DFT results

## BeCoAlO4 (Pnma)
HSE06 results
calculated minimum direct energy gap: 4.18 eV

## C8H18Cl2N6O4Pt (#2)
HSE06 results
calculated minimum direct energy gap: 4.62 eV
calculated Eg (with SOC): 4.44 eV
calculated spin-orbit-corrected direct band-gap energy: 4.51 eV

## zinc-blende ZnS
r²SCANh results
calculated minimum direct energy gap: 3.37 eV
density ρ: 4.13 g/cm3
E_hull (compound itself excluded from the hull): -620 meV per atom
observed: band gap 3.8 eV (cubic, single crystal), density 4.09 g/cm³ (α, cubic, 293 K)

## KLaSiTe4 (#4)
HSE06 results
calculated minimum direct energy gap: 1.96 eV
calculated Eg (with SOC): 1.73 eV
calculated spin-orbit-corrected direct band-gap energy: 1.74 eV